Calculated properties

NiMnPdS4 (No. 74) was studied in DFT (r2SCAN), where its saturation magnetization equals 0.24 T and its spin polarization ratio at the Fermi level equals -42 %.

Within r2SCAN+U, BaNpCl6 (No. 148) is found to have a saturation magnetization of 0.13 T.

Within r2SCAN+U, Rb2InNpBr6 (P21/c) is found to have a saturation magnetization of 0.12 T.

Within r2SCAN+rVV10, Na3Ce2VSe6 (C2/m) is found to have a saturation magnetization of 0.16 T and a spin polarization ratio at the Fermi level of 100 %.

Within DFT (r2SCAN), Ce2ZrSe5 (No. 62) is found to have a saturation magnetization of 0.12 T.

BaCa2MgRh (No. 123) was studied in DFT (r2SCAN), where its saturation magnetization equals 0.048 T and its spin polarization ratio at the Fermi level equals 8 %.

Within DFT (r2SCAN), Ba7Au2In2 (No. 65) is found to have a saturation magnetization of 0.010 T and a spin polarization ratio at the Fermi level of -5 %.

Within DFT (r2SCAN), V6Cr5Si (Immm) is found to have a saturation magnetization of 0.071 T and a spin polarization ratio at the Fermi level of -42 %.

Within DFT (r2SCAN), Fe2CoNiN (No. 123) is found to have a saturation magnetization of 1.71 T and a spin polarization ratio at the Fermi level of -55 %.

Mn3Ni12In (No. 123) was studied in DFT (r2SCAN), where its saturation magnetization equals 1.11 T and its spin polarization ratio at the Fermi level equals -35 %.

ScMnFe4 (No. 216) was studied in DFT (r2SCAN), where its saturation magnetization equals 1.80 T and its spin polarization ratio at the Fermi level equals -74 %.

Within r2SCAN+U, Ra2CrF6 (No. 64) is found to have a saturation magnetization of 0.31 T.

Ba2NpVS6 (No. 12) was studied in DFT (r2SCAN), where its saturation magnetization equals 0.19 T and its spin polarization ratio at the Fermi level equals 100 %.

Within DFT (r2SCAN), La6RuSn2 (No. 189) is found to have a saturation magnetization of 0.049 T and a spin polarization ratio at the Fermi level of 25 %.

Ba5Co5O14 (No. 5) was studied in r2SCAN+U, where its saturation magnetization equals 0.32 T.